| formula | symmetry | case | functional | frequency below which phonons contribute 50% of κL in 100 nm grains [cm-1] | frequency below which phonons contribute 90% of κL in 100 nm grains [cm-1] |
|---|---|---|---|---|---|
| Cu2GaAlTe4 | I-42m | at 600 K | r2SCAN+rVV10 | 46 | 98 |
| AgMnCr₄Se₈ | No. 216 | evaluated at temperature T = 300 K | r2SCAN | 47 | 122 |
| pyrochlore Tm₂Sn₂O₇ | - | evaluated at temperature T = 300 K | r2SCAN | 77 | 343 |
| Ca2MnWN4 | Pmn21 | at 300 K | r2SCAN | 71 | 182 |
| MgAs₂O₆ | No. 193 | evaluated at temperature T = 600 K | r2SCAN | 128 | 405 |
| Na2Si2O5 | P21/c | at 300 K | r2SCAN | 82 | 494 |
| Y6PdBr10 | P-1 | at 300 K | r2SCAN+rVV10 | 27 | 123 |
| V₂MoF₈ | No. 12 | evaluated at temperature T = 300 K | r2SCAN+U | 77 | 260 |
| NaBa₃TaO₆ | No. 167 | evaluated at temperature T = 600 K | r2SCAN | 53 | 235 |
| Sr3Fe2O5 | Immm | at 300 K | r2SCAN+U | 98 | 282 |
| Ba₃Al₄O₉ | No. 2 | evaluated at temperature T = 600 K | r2SCAN | 46 | 369 |
| CsYCdSe₃ | No. 63 | evaluated at temperature T = 600 K | r2SCAN+rVV10 | 47 | 147 |
| TiCoRuAl | No. 216 | evaluated at temperature T = 600 K | r2SCAN | 158 | 280 |
| Sc₂O₂S | No. 164 | evaluated at temperature T = 600 K | r2SCAN | 150 | 310 |
| Sr₂RhO₄ | No. 142 | evaluated at temperature T = 300 K | r2SCAN | 71 | 239 |
| CaTi₂SnO₆ | No. 38 | evaluated at temperature T = 300 K | r2SCAN | 87 | 395 |